Computed values

* Ni2PtCo3 in P3m1, trigonal: DFT-LDA volume of the conventional unit cell 66.63 Å³, number of formula units Z 1, volume per atom 11.11 Å³
* RbNaH2O2 in Pm: SevenNet-0 (machine-learned potential) volume of the conventional unit cell 103.0 Å³, number of atoms in the cell 6
* TaTiCSi in R3m, rhombohedral: GGA-PBEsol volume of the conventional unit cell (hexagonal axes) 159.3 Å³, number of atoms in the cell 12
* NbO2 in I41/amd, tetragonal: GGA-PBEsol volume of the conventional unit cell (12 atoms) 139.7 Å³, volume per atom 11.64 Å³
* NbTiBaKO6 in Pm, monoclinic: r2SCAN meta-GGA volume of the conventional unit cell 260.2 Å³, number of atoms in the cell 20
* SnNa2MgS4 in P-42m, tetragonal: r2SCAN meta-GGA volume of the conventional unit cell (Z = 1) 206.4 Å³
* Bi2Ca5 in C2/c, monoclinic: r2SCAN+rVV10 volume of the conventional unit cell (Z = 4) 980.6 Å³, volume per atom 35.02 Å³
* CaKI3 in Cmcm, orthorhombic: GGA-PBEsol volume of the conventional unit cell 777.3 Å³, number of atoms in the cell 20
* PtY5Se4 in I4/mmm, tetragonal: PET-OMat-S (machine-learned potential) volume of the conventional unit cell (Z = 2) 485.3 Å³
* BiGaCu6 in Pmm2, orthorhombic: GGA-PBE volume of the conventional unit cell (8 atoms) 117.7 Å³
* NbTl3Te4 in I-43m, cubic: r2SCAN+rVV10 volume of the conventional unit cell 566.2 Å³, number of formula units Z 2, volume per atom 35.39 Å³
* CdSiO3 in P21/c, monoclinic: revTPSS volume of the conventional unit cell 774.0 Å³, number of atoms in the cell 60, volume per atom 12.90 Å³
* Ag3TaSe2Te2 in Cmm2: GGA-PBEsol volume of the conventional unit cell 476.9 Å³, number of atoms in the cell 16, volume per atom 29.81 Å³
* Ir3CuAl4 in P4/mmm: r2SCAN meta-GGA volume of the conventional unit cell 106.2 Å³, number of atoms in the cell 8, volume per atom 13.28 Å³
* Pu3Ba4NaO12 in C2/m, monoclinic: r2SCAN+U volume of the conventional unit cell (40 atoms) 659.2 Å³
* Ca3Mn(SO4)2(OH)6·3H2O in P63/mmc, hexagonal: r2SCAN+U volume of the conventional unit cell 672.7 Å³, number of atoms in the cell 70
* Hg2FI in I4mm, tetragonal: rev-vdW-DF2 volume of the conventional unit cell (8 atoms) 242.0 Å³
* Nb5C4O in R-3m: r2SCAN meta-GGA volume of the conventional unit cell (hexagonal axes, 30 atoms) 339.9 Å³
* InMg4Sb in R-3m, rhombohedral: MACE-MPA-0 (machine-learned potential) volume of the conventional unit cell (hexagonal axes, 18 atoms) 475.0 Å³
* ZnCdMg2Te2Se2 in Pmm2, orthorhombic: r2SCAN meta-GGA volume of the conventional unit cell 233.9 Å³, number of atoms in the cell 8, volume per atom 29.24 Å³
* Cd2ZnS3 in Cmc21, orthorhombic: PET-OMat-S+D3(BJ) (machine-learned potential) volume of the conventional unit cell 554.8 Å³, number of formula units Z 4, volume per atom 23.12 Å³
* NiMn3Y2Ge4 in C222, orthorhombic: GGA-PBEsol volume of the conventional unit cell (Z = 2) 319.6 Å³
* Ba2SO in Pmma, orthorhombic: N12 volume of the conventional unit cell 203.0 Å³, number of atoms in the cell 8
* L12 Pt3Mn: GGA-PBE volume of the conventional unit cell (4 atoms) 60.48 Å³